DFT results

| Compound | Space group | System | Functional | Remark | Result |
|---|---|---|---|---|---|
| InAu3Ni | No. 107 | under biaxial strain of +1% in the (100) plane | r2SCAN | - | c-axis length 17.43 angstrom; density ρ 14.98 g cm⁻³; avg. NN distance rNN 2.755 angstrom; minimum distance from Au to its nearest neighbors 2.636 angstrom; maximum distance from Au to its first-shell neighbors 3.330 angstrom; perpendicular strain ε⊥ along the (100) normal -1.767 % |
| RuNa2Br6 | No. 148 | - | optPBE-vdW | - | computed band gap 0.00 eV |
| UCe2Sr3N6 | No. 12 | - | r2SCAN | - | U–N nearest-neighbor distance 2.31 angstrom; Ce–N nearest-neighbor distance 2.49 angstrom; Sr–N nearest-neighbor distance 2.68 angstrom |
| η-Ta2N3 | - | - | r2SCAN | - | interband contribution to ε2 at 0.5 eV 8.5; interband contribution to ε2 at 0.75 eV 6.3; interband contribution to ε2 at 1 eV 2.3; interband contribution to ε2 at 1.25 eV 2.0; interband contribution to ε2 at 1.5 eV 10; interband contribution to ε2 at 2 eV 6.8 |
| Pt6CoGe | No. 69 | - | r2SCAN | - | enthalpy of formation -0.12 eV per atom |
| SiH3Br | Cmc21 | at 3 GPa | HSE06+D3 | - | lowest zone-center optical phonon frequency (negative if imaginary) 53.26 cm^-1 |
| PuMgTlCl6 | No. 163 | - | r²SCAN+rVV10 | - | E_hull 63 meV atom⁻¹; cohesive energy per atom 3.83 eV per atom; density ρ 4.22 g cm⁻³; formation enthalpy with spin-orbit coupling -2.052 eV per atom |
| (110) AgNiC2O6 surface | No. 15 | a half layer of O termination above a half layer of O and C | r²SCAN+U | - | vertical relaxation of surface oxygen (negative towards the centre of the slab) -0.30 angstrom |
| Os2Mg4LiH13 | No. 194 | Os_{Mg}, Wyckoff 4e, x = 0, y = 0, z = 0.15 | r²SCAN with HSE06 band edges | further charges may be stable | transition level (4+/3+) above Ev 1.06 eV; transition level (4+/3+) below Ec 3.53 eV; triple donor level (3+/2+) above Ev 1.57 eV; triple donor level (3+/2+) below Ec 3.02 eV; double donor level (2+/+) above Ev 1.72 eV; double donor level (2+/+) below Ec 2.87 eV |
| tetragonal Pb2CsCl5 | - | - | r²SCAN+rVV10 shifted to the HSE06 gap | - | n∞ 2.00; optical dielectric constant 4.02; n(589 nm) 2.07; zero-frequency electronic birefringence Δn(0) 0.065; birefringence at 589 nm 0.076; Vd 23 |
| AuBa | No. 225 | - | r2SCAN | - | fraction of daylight transmitted by a 10-nm-thick film 75 %; mean interband ε″ (800–2500 nm) 14 |
| (10-11) YbRbO2 surface | No. 166 | a half layer of Rb termination above O | r2SCAN | - | surface energy 0.75 J/m^2 |
| SnNa2MgS4 | No. 111 | - | SOGGA | - | computed band gap 1.55 eV |
| InCdAgSe3 | No. 8 | F_{Se}, 2a site, fractional coordinates 0.5, 0, 0.25, growth limit where the defect forms most readily | r²SCAN+rVV10 with HSE06 band edges | - | ΔEf(q = +1) with the Fermi energy at the VBM 0.71 eV; ΔEf(q = 0) with the Fermi energy at the VBM 1.44 eV; ΔEf(q = -1) with the Fermi energy at the VBM 2.59 eV |
| MoMgN2 | No. 194 | Sn_{Mg}, on 1 of 8 sublattice sites | PBEsol+DMFT | - | maximum long-time d-shell magnetic moment in the paramagnetic phase 0.037 Bohr magnetons; maximum instantaneous local moment of a d shell 1.678 Bohr magnetons |
| CaBi6O4(PO4)4 | P-1 | at 300 K | r2SCAN | - | ω at 50% κph accumulation (100 nm grains) 39 cm^-1; ω at 90% κph accumulation (100 nm grains) 262 cm^-1 |
| Hg2CdTe2S | Cmc21 | electrons | HSE06+SOC | - | S at carrier concentration 1e+18 cm⁻³ and T = 600 K -222 uV/K; S at carrier concentration 1e+19 cm⁻³ and T = 600 K -87 uV/K |
| cubic perovskite AlNdO3 | No. 221 | valence-band holes | r²SCAN+SOC | - | S at carrier concentration 1e+18 cm⁻³ and T = 900 K 805 uV/K; S at carrier concentration 1e+19 cm⁻³ and T = 900 K 607 uV/K; S at carrier concentration 1e+20 cm⁻³ and T = 900 K 410 uV/K; S at carrier concentration 1e+21 cm⁻³ and T = 900 K 222 uV/K |
| NaHg6Tl | P4/mmm | - | r2SCAN | - | absorption cross section per unit volume of a small sphere in water from 400 to 700 nm 16 μm²/μm³; absorption cross section per unit volume of a small sphere in water from 700 to 1350 nm 6.7 μm²/μm³ |
| double perovskite PtMgLa2O6 | - | V_{La}, under the most favorable growth conditions for the defect | r²SCAN with HSE06 band edges | further charges may be stable | formation energy for EF in the middle of the band gap 0.93 eV |
| Co5Fe6WY | No. 44 | - | r2SCAN | - | 4d-projected electron count per Y site in the occupied bands 2.3; occupied Y 4d band centre relative to EF -2.51 eV; 5d-projected electron count per W site in the occupied bands 5.2; occupied W 5d band centre relative to EF -2.97 eV; 3d-projected electron count per Fe site in the occupied bands 6.7; occupied Fe 3d band centre relative to EF -2.76 eV |
| AlFe2Sb | No. 123 | - | r²SCAN+rVV10 | - | density ρ 7.79 g cm⁻³; decomposition energy (negative if stable) 346 meV atom⁻¹; cohesive energy per atom 3.92 eV per atom; density of states at the Fermi energy 0.40 per eV per atom |
| Zn5MgSc4 | No. 123 | - | r2SCAN | - | average Sc Bader charge 1.44 e; average Mg Bader charge 1.53 e; average Zn Bader charge -1.46 e |
| BaSeO3 | No. 11 | valence-band holes | r²SCAN+SOC | - | S at carrier concentration 1e+18 cm⁻³ and T = 300 K 654 uV/K; S at carrier concentration 1e+19 cm⁻³ and T = 300 K 456 uV/K; S at carrier concentration 1e+20 cm⁻³ and T = 300 K 261 uV/K; S at carrier concentration 1e+21 cm⁻³ and T = 300 K 91 uV/K |